DFT results

Within WC, AgO₄PZn (I4̄, No. 82) is found to have a cell volume V (14 atoms) of 196.2 Å³. Within r²SCAN, Fe₄NaSn₁₂Y₃ (Pm3̄n, No. 223) is found to have a unit-cell volume of 899.2 Å³ and a number of atoms in the cell of 40.